Simulation summary

r2SCAN+rVV10 run on ordered Mg0.2Cd0.8Te (I-4m2, No. 119), (100) facet, terminated by MgCd4Te5 over MgCd4Te5 finished: tensile surface stress averaged over directions = 0.3 N/m
r2SCAN run on CoB (Pnma, No. 62), (001) facet, terminated by CoB over CoB finished: tensile surface stress averaged over directions = 4.2 N/m
r2SCAN run on HoWB4 (Pbam, No. 55), (010) facet, terminated by B over B and Ho (remark: 4f levels left out) finished: tensile surface stress averaged over directions = 0.0 N/m
r2SCAN run on MnIr8 (I4/mmm, No. 139), (110) facet, terminated by 3 Ir over MnIr2 finished: tensile surface stress averaged over directions = 3.1 N/m
r2SCAN run on CaIrO3 (Cmcm), (100) surface, ending in CaIrO3 over CaIrO3 finished: tensile surface stress averaged over directions = -0.2 N/m
r2SCAN run on Sc2CoAl4Ge2 (I4/mmm, No. 139), (101) facet, terminated by Al over Ge finished: tensile surface stress averaged over directions = 1.5 N/m
r2SCAN run on ScNiAl2 (Cmcm, No. 63), (001) facet, terminated by Al over ScNi finished: tensile surface stress averaged over directions = 1.5 N/m
r2SCAN run on Ag2ZnIn2S5 (Cm), (010) surface, ending in Ag2ZnIn2S5 over Ag2ZnIn2S5 finished: tensile surface stress averaged over directions = 0.4 N/m
r2SCAN+rVV10 run on BiInTe2 (R-3m, No. 166), (10-14) facet, terminated by BiInTe2 over BiInTe2 finished: tensile surface stress averaged over directions = 0.0 N/m
r2SCAN run on NiAs-type TiAs (P63/mmc, No. 194), (0001) facet, terminated by half a plane of As over Ti finished: tensile surface stress averaged over directions = 1.5 N/m
r2SCAN+rVV10 run on ordered GeTe0.8S0.2 (Imm2, No. 44), (010) facet, terminated by GeTe over Te finished: tensile surface stress averaged over directions = -0.3 N/m
r2SCAN run on Ni (P63/mmc), (10-10) surface, ending in Ni over 2 Ni finished: tensile surface stress averaged over directions = 1.7 N/m
r2SCAN run on ZnVSF5 (P-1, No. 2), (001) facet, terminated by half a plane of S over half a plane of S and Zn finished: tensile surface stress averaged over directions = -0.8 N/m
r2SCAN+rVV10 run on BaSrZn3 (Cmcm, No. 63), (170) facet, terminated by Zn over BaZn finished: tensile surface stress averaged over directions = 0.1 N/m
r2SCAN run on YCuS2 (P212121, No. 19), (001) facet, terminated by S over YCu finished: tensile surface stress averaged over directions = 0.9 N/m
r2SCAN run on HoMnSi (Pnma, No. 62), (100) facet, terminated by Ho over Mn finished: tensile surface stress averaged over directions = 0.8 N/m